First-principles data

Ir(111) coating on YOF(0001) by r2SCAN+rVV10 with HSE06 band edges -> electron barrier 3.85 eV
Sr(0001)/Cu₂CdSiTe₄(110) by r2SCAN+rVV10 with HSE06 band edges (remark: this method failed a lab check: a barrier's change between two metals on one substrate) -> electron barrier 0.49 eV, hole barrier 0.65 eV
WSi₂/AlGaN₂(0001) metal-semiconductor junction by r2SCAN with HSE06 band edges (remark: this method failed its lab check) -> electron barrier 1.93 eV, hole barrier 2.25 eV
Ag(111)/ferroelectric orthorhombic ZrO₂(110), coincidence cell 3 by r2SCAN+rVV10 with HSE06 band edges (remark: this method failed a lab check: a barrier's change between two metals on one substrate) -> electron barrier 2.08 eV, hole barrier 3.43 eV
Ag₃In/diamond(111) metal-semiconductor junction by r2SCAN with HSE06 band edges (remark: this method failed its lab check) -> electron barrier 4.05 eV, hole barrier 1.25 eV
Pd₃Sn(100)/In₄Se₃(010) by r2SCAN+rVV10 with HSE06 band edges (remark: this method failed a lab check: a barrier's change between two metals on one substrate) -> electron barrier 0.05 eV, hole barrier 0.57 eV
NiTe₂(0001)/rhombohedral InSe(0001) by r2SCAN+rVV10 with HSE06 band edges (remark: this method failed a lab check: a barrier's change between two metals on one substrate) -> electron barrier 0.0907 eV, hole barrier 1.03 eV
MoIr₃/3C-SiC(001) metal-semiconductor junction by r2SCAN with HSE06 band edges (remark: this method failed its lab check) -> electron barrier 0.82 eV, hole barrier 1.40 eV
WIr₃/β-Ga₂O₃(100) metal-semiconductor junction by r2SCAN with HSE06 band edges (remark: this method failed its lab check) -> electron barrier 0.57 eV, hole barrier 3.62 eV
monolayer MoSe2 on Cu3Au(111) by r2SCAN+rVV10 with HSE06 band edges (remark: this method failed a lab check: a barrier's change between two contacts, against spectra) -> electron barrier 0.614 eV, hole barrier 1.19 eV
amorphous Dy0.7Hf0.3O1.65 on 4H-SiC by r2SCAN with hybrid band edges (remark: a learned potential made the glass; this method failed a lab check: barrier for electrons; 4f levels left out) -> electron barrier 0.062 eV
TiPt₈/AlGaN₂(0001) metal-semiconductor junction by r2SCAN with HSE06 band edges (remark: this method failed its lab check) -> electron barrier 2.54 eV, hole barrier 1.64 eV
a-Lu₀.₆Hf₀.₄O₁.₂₄N₀.₃₁ deposited on Ge₇Sn by r2SCAN with hybrid band edges (remark: a learned potential made the glass; this method failed its lab check) -> electron barrier 2.989 eV, hole barrier 1.572 eV
a-Sc₀.₉Ti₀.₁O₁.₅₅ deposited on 4H-SiC by r2SCAN with hybrid band edges (remark: a learned potential made the glass; this method failed a lab check: barrier for electrons) -> electron barrier 0.515 eV
I41md NbAs(103) on Pnma ThSe2(001) by r2SCAN+rVV10 with HSE06 band edges (remark: this method failed a lab check: a barrier's change between two metals on one substrate) -> electron barrier 0.61 eV, hole barrier 0.44 eV
WN(101̄2)/BaZnF₄(010) by r2SCAN+rVV10 with HSE06 band edges (remark: this method failed a lab check: a barrier's change between two metals on one substrate) -> electron barrier 0.88 eV, hole barrier 6.28 eV
Fm-3m ZrN(100) on P42/mnm TiO2(100) by r2SCAN+rVV10 with HSE06 band edges (remark: this method failed a lab check: a barrier's change between two metals on one substrate) -> electron barrier 0.474 eV, hole barrier 2.90 eV
amorphous Ta0.6Mg0.4O1.9 on 4H-SiC by r2SCAN with hybrid band edges (remark: a learned potential made the glass; this method failed a lab check: barrier for electrons) -> electron barrier 0.563 eV
Os(101̄0)/Ba₃TiS₅(001) by r2SCAN+rVV10 with HSE06 band edges (remark: this method failed a lab check: a barrier's change between two metals on one substrate) -> electron barrier 1.08 eV, hole barrier 1.12 eV
Cu(001) coating on La-terminated La₂SiO₅(010) by r2SCAN+rVV10 with HSE06 band edges -> electron barrier 2.48 eV
Cu₂SnTe₃(101)/Ge₂As₂Te₅(0001) by r2SCAN+rVV10 with HSE06 band edges (remark: this method failed a lab check: a barrier's change between two metals on one substrate) -> electron barrier 0.200 eV, hole barrier 0.252 eV
ErSb/3C-SiC(001) metal-semiconductor junction by r2SCAN with HSE06 band edges (remark: this method failed its lab check; 4f levels left out) -> electron barrier 0.63 eV, hole barrier 1.59 eV
I4/mcm TiSb2(110) on P63/mmc MgMoN2(10-14) by r2SCAN+rVV10 with HSE06 band edges (remark: this method failed a lab check: a barrier's change between two metals on one substrate) -> electron barrier 1.04 eV, hole barrier 0.24 eV
VNi2 on CdSe(10-10) by r2SCAN with HSE06 band edges (remark: this method failed its lab check) -> electron barrier -0.29 eV, hole barrier 1.71 eV
TmIn₃(110)/BaCu₂Se₂(001) by r2SCAN+rVV10 with HSE06 band edges (remark: this method failed a lab check: a barrier's change between two metals on one substrate; 4f levels left out) -> electron barrier 1.10 eV, hole barrier 0.59 eV
P6/mmm LaZn5(0001) on Fm-3m Li2S(111) by r2SCAN+rVV10 with HSE06 band edges (remark: this method failed a lab check: a barrier's change between two metals on one substrate) -> electron barrier 1.18 eV, hole barrier 3.14 eV
Ru2Si on O-terminated diamond(111) by r2SCAN with HSE06 band edges (remark: this method failed its lab check) -> electron barrier 3.08 eV, hole barrier 2.22 eV
YRh₅/4H-SiC(0001) metal-semiconductor junction by r2SCAN with HSE06 band edges (remark: this method failed its lab check) -> electron barrier 1.39 eV, hole barrier 1.75 eV
Pd(001) coating on CaF₂(110) by r2SCAN+rVV10 with HSE06 band edges -> electron barrier 4.84 eV
monolayer ZrNCl on Cu(100) by r2SCAN+rVV10 with HSE06 band edges (remark: this method failed a lab check: a barrier's change between two contacts, against spectra) -> electron barrier 0.130 eV, hole barrier 2.75 eV
P63/mmc Zr(10-11) on F-43m LuNiSb(110) by r2SCAN+rVV10 with HSE06 band edges (remark: this method failed a lab check: a barrier's change between two metals on one substrate) -> electron barrier 0.31 eV, hole barrier 0.04 eV
MoAl₅/Si(111) metal-semiconductor junction by r2SCAN with HSE06 band edges (remark: this method failed its lab check) -> electron barrier 0.55 eV, hole barrier 0.57 eV